Calculated properties

Within HSE06+D3(BJ), Al<sub>3</sub>PAs<sub>2</sub> (#156) is found to have a calculated E<sub>g</sub> of 2.08 eV.
Within r2SCAN meta-GGA, Al<sub>2</sub>Cs<sub>3</sub>F<sub>9</sub> (#187) is found to have a calculated E<sub>g</sub> of 7.35 eV.
rock-salt LiBr (Fm-3m) was studied in r2SCAN meta-GGA, where its calculated E<sub>g</sub> equals 5.93 eV. When it is measured, the band gap is 7.6 eV (NaCl structure).
Al<sub>2</sub>InN<sub>3</sub> (#164) (cell parameters taken from GaAl<sub>2</sub>N<sub>3</sub>) was studied in PBE0@PBE, where its calculated E<sub>g</sub> equals 5.49 eV.
TiRhLiO<sub>4</sub> (#74) was studied in HSE06 hybrid DFT, where its calculated E<sub>g</sub> equals 2.76 eV.
Within r²SCAN+rVV10, CuAgI<sub>2</sub> (#115) is found to have a calculated E<sub>g</sub> of 1.46 eV.
Within HSEsol, barium selenide (#221) is found to have a calculated E<sub>g</sub> of 1.92 eV. As measured, BaSe (Fm-3m) has a band gap of 3.7 eV.
ordered Ta<sub>0.5</sub>Nb<sub>0.5</sub>Co<sub>3</sub> (#38) was studied in GGA-PBE, where its calculated E<sub>g</sub> equals 0.00 eV.